Calculated properties

CaNi4O8 (space group R-3m, no. 166), P-on-O substitution (site 2 of 2), dopant: P, 12.5% by r2SCAN (remark: doubtful: the cells may differ in a second way, such as a distortion that only some of them made, so their differences needn't come from the stated change) => lattice constant c 17.39 Å